Simulation summary

Task: estimate the r2SCAN result for tetragonal CdZnSi2P4 (I-4) (at 600 K).
Answer: size of cubic forces relative to harmonic forces in per cent for classical thermal motion 22, percentage of the inverse lifetime of heat-carrying phonons due to four-phonon collisions 14 and coherences' conductivity κ_C as a percentage of total lattice thermal conductivity 2

Task: estimate the r2SCAN result for LaCuO2 (P63/mmc) (at 300 K).
Answer: size of cubic forces relative to harmonic forces in per cent for classical thermal motion 20, percentage of the inverse lifetime of heat-carrying phonons due to four-phonon collisions 13 and coherences' conductivity κ_C as a percentage of total lattice thermal conductivity 1

Q: What does r²SCAN+U give for triclinic CaCoP2O7 (P-1) (at 600 K)?
A: The size of cubic forces relative to harmonic forces in per cent for classical thermal motion is 19, the percentage of the inverse lifetime of heat-carrying phonons due to four-phonon collisions is 24 and the coherences' conductivity κ_C as a percentage of total lattice thermal conductivity is 53.

Q: What does r²SCAN+U give for monoclinic V2MoF8 (C2/m) (at 600 K)?
A: The size of cubic forces relative to harmonic forces in per cent for classical thermal motion is 28, the percentage of the inverse lifetime of heat-carrying phonons due to four-phonon collisions is 17 and the coherences' conductivity κ_C as a percentage of total lattice thermal conductivity is 21.